Computed values

DFT-r2SCAN run on Ca2BiSbO6 [R-3] finished: total (electronic + ionic) dielectric constant = 23.0
DFT-r2SCAN run on TlClO3 [R3m, no. 160] finished: total (electronic + ionic) dielectric constant = 15.6
DFT-r2SCAN run on h-YInO3 finished: total (electronic + ionic) dielectric constant = 12.6; vs measured: static permittivity 10 (hexagonal, 298 K, impedance analysis)
DFT-PBEsol run on Na2SeI4 [I4/mmm] finished: total (electronic + ionic) dielectric constant = 18.5